r²SCAN+U shifted to the HSE06 gap predicts that PbBi₂Fe₂TiO₉ in Cmm2 has an onset of direct absorption at 1 per μm of 3.59 eV, a calculated onset above band gap of 0.57 eV, an onset of direct absorption at 10 per μm of 3.90 eV, a direct absorption at 589 nm of 0.00 per μm and an efficiency of an ideal solar cell 0.5 μm thick by direct absorption of 0.8 %.